Calculated properties

[G0W0 with spin-orbit coupling] spinel zinc aluminum selenide: calculated Eg = 2.87 eV [measured: ZnAl2Se4 (I-4): band gap 3.5 eV (single crystal, 298 K)]